DFT results

Experiment gives SmFeO3 (Pnma) an optical gap of 2.06 eV. At the HSE06 level, orthorhombic perovskite SmFeO3 (remark: 4f levels left out) shows a calculated least direct gap of 3.62 eV.
At the HSE06 level, CaAlPO [Pmc21] shows a calculated least direct gap of 3.21 eV and a calculated band gap with spin-orbit coupling of 2.93 eV.
At the HSEsol level, fayalite (Fe2SiO4) shows a calculated least direct gap of 2.96 eV.
At the HSE06 level, KTl3V2Cl9 [C2/m] shows a calculated least direct gap of 0.38 eV and a calculated band gap with spin-orbit coupling of 0.34 eV.